Computed values

Crystal & Space group & System & Method & Remark & Result \\
\hline
W2Mo2Ir3Pt & Pmm2 & neutral Mo vacancy, 32-atom cell & DFT-PBEsol & - & DOS within ~0.4 eV of E$_{F}$ 0.697 states/eV per atom \\
CoPd4In3 & P2/m & - & DFT-HSE06 & - & DOS within ~0.4 eV of E$_{F}$ 0.270 states/eV per atom; largest atomic spin magnetic moment 1.991 Bohr magnetons \\
Zr-Ti-Co-Cu compound Zr$_{2}$TiCo$_{3}$Cu$_{6}$ & Fmmm & - & DFT-PBEsol & - & DOS within ~0.4 eV of E$_{F}$ 0.389 states/eV per atom; polycrystalline shear modulus in the Voigt-Reuss-Hill approximation 57.45 GPa; Hill-averaged Young's modulus 155.2 GPa; maximum zone-centre vibrational frequency of the computational cell 262.0 1/cm; energy of mixing ΔE$_{mix}$ (reference states: ZrCoCu$_{2}$ and TiCoCu$_{2}$, both in space group I4/mmm) 8.831 meV per atom; Hill-averaged Poisson ratio 0.351 \\
V-Ir-Ga compound VIr$_{4}$Ga$_{3}$ & C2/m & Cd atom occupying a Ga lattice site (next to 8 Ir and 4 V), 1 out of 12 & DFT-PBEsol & doubtful: it relaxed to a cell whose proportions differ from the given one's by over 8% & DOS within ~0.4 eV of E$_{F}$ 0.517 states/eV per atom; spin polarisation in the vicinity of the Fermi level 14.87 %; net spin magnetisation per cell 0.778 Bohr magnetons; largest atomic spin magnetic moment 0.223 Bohr magnetons \\
L12 Pt3Pb & Pm-3m & - & DFT-PBEsol & - & DOS within ~0.4 eV of E$_{F}$ 0.344 states/eV per atom \\
BaYB12 & P4/mmm & neutral B vacancy (site 1 of 3), 28-atom cell & r2SCAN+rVV10+SOC & - & DOS within ~0.4 eV of E$_{F}$ 0.175 states/eV per atom \\
Ti-Nb-Mo-Co compound TiNbMoCo & F$\bar{4}$3m & Ni atom occupying a Co lattice site, 1 out of 8 & SOGGA & - & DOS within ~0.4 eV of E$_{F}$ 0.769 states/eV per atom \\
Co-Rh-Pd compound CoRh$_{6}$Pd & P4/mmm & - & HISS & - & DOS within ~0.4 eV of E$_{F}$ 0.582 states/eV per atom; spin polarisation in the vicinity of the Fermi level -14.66 %; largest atomic spin magnetic moment 2.624 Bohr magnetons \\
Sr$_{2}$MgIr$_{4}$Sb$_{3}$ (strontium magnesium iridium antimonide) & C222 & - & vdW-DF3-opt1 & - & DOS within ~0.4 eV of E$_{F}$ 0.536 states/eV per atom \\
Sr$_{2}$Ni$_{3}$RuGe$_{4}$ (strontium nickel ruthenium germanide) & C222 & - & HSEsol & - & DOS within ~0.4 eV of E$_{F}$ 0.373 states/eV per atom \\
ZrTe2Cl2 & C2/m & - & rVV10 & - & DOS within ~0.4 eV of E$_{F}$ 0.205 states/eV per atom; maximum zone-centre vibrational frequency of the computational cell 268.9 1/cm \\
Zr3V3Au2 & R32 & - & r2SCAN+D3(BJ) & - & DOS within ~0.4 eV of E$_{F}$ 0.912 states/eV per atom; energy of mixing ΔE$_{mix}$ (reference states: V$_{3}$Au and Zr$_{3}$Au, both in space group Pm$\bar{3}$n) 65.89 meV per atom \\
WRhO4 & Cmmm & on the lattice of WCrO4 & DFT-PBEsol & - & DOS within ~0.4 eV of E$_{F}$ 0.252 states/eV per atom; maximum zone-centre vibrational frequency of the computational cell 827.6 1/cm \\
LaTiAlGe2 & I-4m2 & Mo substituting for Ti, 1 in 5 & DFT (LDA) & - & DOS within ~0.4 eV of E$_{F}$ 0.785 states/eV per atom \\
Mn$_{3}$Fe$_{2}$Si$_{3}$ (manganese iron silicide) & P6$_{3}$/mcm & - & DFT-HSE06 & - & DOS within ~0.4 eV of E$_{F}$ 0.268 states/eV per atom; spin polarisation in the vicinity of the Fermi level -37.07 %; largest atomic spin magnetic moment 3.707 Bohr magnetons \\
MoRuCoSi$_{3}$ (molybdenum ruthenium cobalt silicide) & Pmm2 & - & DFT-HSE06 & - & DOS within ~0.4 eV of E$_{F}$ 0.328 states/eV per atom \\